{"compound": "TaTeI", "space_group": "R3m, No. 160", "method": "r2SCAN", "magnetic moment [μB/formula unit]": 0.00}
{"compound": "K₂MnVCl₆", "space_group": "P2₁/c, No. 14", "method": "PBE", "magnetic moment [μB/formula unit]": 2.0}
{"compound": "CaMg₄V₃O₁₂", "space_group": "Cc, No. 9", "method": "r2SCAN+U", "magnetic moment [μB/formula unit]": 1.0}
{"compound": "Fe₃Co₂Pt", "space_group": "P3̄m1, No. 164", "method": "r2SCAN", "remark": "another spin order may be lower", "magnetic moment [μB/formula unit]": 13.35}
{"compound": "Cs2LiVS4", "space_group": "Fddd", "method": "r2SCAN", "magnetic moment [μB/formula unit]": 0.00}
{"compound": "GdWO₄Br", "space_group": "P1̄, No. 2", "method": "PBE+U", "remark": "other calculations of this phase find no net moment", "magnetic moment [μB/formula unit]": 7.0}
{"compound": "Cd₃SiO₅", "space_group": "P4/nmm, No. 129", "method": "r2SCAN+rVV10", "magnetic moment [μB/formula unit]": 0.00}
{"compound": "tetragonal perovskite NaTaO₃", "method": "r2SCAN", "magnetic moment [μB/formula unit]": 0.00}